Simulation summary

We ran r²SCAN on BiCaRh (space group Pnma, #62) and found that its average interband contribution to Im(ε) in the 800–2500 nm range is 26. We ran r²SCAN on InMg2Si (space group P2_1/m, #11) and found that its average interband contribution to Im(ε) in the 800–2500 nm range is 31. We ran r²SCAN on Bi3Pd12Zn (space group P4/mmm, #123) and found that its average interband contribution to Im(ε) in the 800–2500 nm range is 45. When RhZn4Zr5 (space group P4/mmm, #123) is calculated with r²SCAN, the average interband contribution to Im(ε) in the 800–2500 nm range is 37. When Al3LaY (space group Cmcm, #63) is calculated with r²SCAN, the average interband contribution to Im(ε) in the 800–2500 nm range is 32. We ran r²SCAN on LaWGe3 (space group P63/mmc) and found that its average interband contribution to Im(ε) in the 800–2500 nm range is 29. When CaCu4Sn2 (space group I4/mcm) is calculated with r²SCAN, the average interband contribution to Im(ε) in the 800–2500 nm range is 20. We ran r2SCAN+rVV10 on CaSb3 (space group C2/m, #12) and found that its average interband contribution to Im(ε) in the 800–2500 nm range is 14. When Pd5Au6Zn (space group Immm) is calculated with r²SCAN, the average interband contribution to Im(ε) in the 800–2500 nm range is 24. When MgRu3Ta2 (space group P4/mmm, #123) is calculated with r²SCAN, the average interband contribution to Im(ε) in the 800–2500 nm range is 27. We ran r²SCAN on BaMgScSn2 (space group I-4m2, #119) and found that its average interband contribution to Im(ε) in the 800–2500 nm range is 15. When AgAu2In (space group I4/mmm, #139) is calculated with r²SCAN, the average interband contribution to Im(ε) in the 800–2500 nm range is 15.